When Li2IrReO6 (space group #146) is calculated with PET-OMat-S (machine-learned potential), the unit cell volume (hexagonal axes) is 304.6 Å³ and the number of formula units Z is 3.
When LiNi3Al4 (space group #123) is calculated with DFT (r2SCAN), the unit cell volume (8 atoms) is 99.04 Å³ and the volume per atom is 12.38 Å³.
We ran CHGNet 0.3.0 (machine-learned potential) on Gd2S3-type Y2O3 and found that its unit cell volume is 262.2 Å³, its number of atoms in the cell is 20 and its volume per atom is 13.11 Å³.
When Na2NiCoF8 (space group Cmmm) is calculated with r2SCAN+U, the unit cell volume is 294.2 Å³ and the number of atoms in the cell is 24.
We ran MEAM (force field) on Mn2Fe5Co3 (space group #10) and found that its unit cell volume is 117.3 Å³ and its number of formula units Z is 1.
When RbAgSnBi2 (space group #119) is calculated with DFT (r2SCAN), the unit cell volume (Z = 2) is 340.1 Å³.
When Rb5Ni2FeO6 (space group I-42d) is calculated with PBE+U, the unit cell volume is 1119 Å³ and the number of atoms in the cell is 56.
We ran hybrid DFT (HSE06) on CaGaSiN (space group #129) and found that its unit cell volume is 136.0 Å³ and its number of formula units Z is 2.
We ran DFT (r2SCAN) on KSc2Te4 (space group #166) and found that its unit cell volume (hexagonal axes) is 1508 Å³, its number of atoms in the cell is 42 and its volume per atom is 35.91 Å³.
When K2CdGeSe4 (space group #121) is calculated with DFT-PBEsol, the unit cell volume is 427.7 Å³ and the number of atoms in the cell is 16.
We ran DFT (LDA) on YZrP2 (space group #166) and found that its unit cell volume (hexagonal axes, 12 atoms) is 231.0 Å³.
We ran DFT-PBE on NiAs-type CuSn and found that its unit cell volume (Z = 2) is 77.35 Å³ and its volume per atom is 19.34 Å³.
We ran PBE+D3(BJ) on GaAlO3 (space group #161) and found that its unit cell volume (hexagonal axes, Z = 6) is 277.8 Å³.
We ran DFT-PBEsol on CuGaO2 (space group #12) and found that its unit cell volume (8 atoms) is 87.54 Å³.
We ran MS-PBEl on Cu3Au-type TiPt3 and found that its unit cell volume (Z = 1) is 59.34 Å³ and its volume per atom is 14.84 Å³.
We ran DFT (r2SCAN) on K3ZnH5 (space group #140) and found that its unit cell volume (Z = 4) is 619.6 Å³.
We ran hybrid DFT (HSE06) on LaPd4Pt (space group #65) and found that its unit cell volume is 221.6 Å³ and its number of formula units Z is 2.
When CdZn2Te3 (space group Cc) is calculated with r2SCAN+rVV10, the unit cell volume (Z = 4) is 722.6 Å³.
When Li2ZrN2 (space group #164) is calculated with MACE-MPA-0 (machine-learned potential), the unit cell volume is 51.92 Å³, the number of formula units Z is 1 and the volume per atom is 10.38 Å³.
When CsZn2NpCl8 (space group #148) is calculated with r2SCAN+rVV10, the unit cell volume (hexagonal axes) is 999.7 Å³, the number of atoms in the cell is 36 and the volume per atom is 27.77 Å³.
We ran WC on CdHg3Te4 (space group #115) and found that its unit cell volume is 277.1 Å³ and its number of formula units Z is 1.
When HfSn3O8 (space group #71) is calculated with DFT (r2SCAN), the unit cell volume is 293.5 Å³, the number of formula units Z is 2 and the volume per atom is 12.23 Å³.
When Ti2NbCrC3 (space group Cm) is calculated with DFT-PBEsol, the unit cell volume is 153.9 Å³ and the number of atoms in the cell is 14.
We ran CHGNet 0.3.0 (machine-learned potential) on ZrNbCN (space group #123) and found that its unit cell volume is 47.69 Å³ and its number of formula units Z is 1.
When Y3LuB4 (space group #8) is calculated with MS-B86bl, the unit cell volume (16 atoms) is 288.7 Å³ and the volume per atom is 18.04 Å³.
When Ag2ZnGeSe3Te (space group Ama2) is calculated with DFT (r2SCAN), the unit cell volume is 843.0 Å³ and the number of atoms in the cell is 32.
We ran r2SCAN+rVV10 on Ga2AlN3 (space group Imm2) and found that its unit cell volume is 131.9 Å³, its number of atoms in the cell is 12 and its volume per atom is 10.99 Å³.
We ran PET-OMat-S (machine-learned potential) on Ga3SiCN3 (space group #6) and found that its unit cell volume (Z = 1) is 90.78 Å³.
We ran DFT (r2SCAN) on Ca2InSn (space group #225) and found that its unit cell volume is 453.8 Å³ and its number of atoms in the cell is 16.
We ran DFT-PBEsol on chalcopyrite ZnSiAs2 (space group I-42d) and found that its unit cell volume (16 atoms) is 341.2 Å³.
When WN (space group Pnma) is calculated with CHGNet 0.3.0 (machine-learned potential), the unit cell volume is 82.99 Å³ and the number of formula units Z is 4.
When BaI2O6 (space group C2/c) is calculated with DFT-PBE, the unit cell volume (Z = 4) is 712.1 Å³.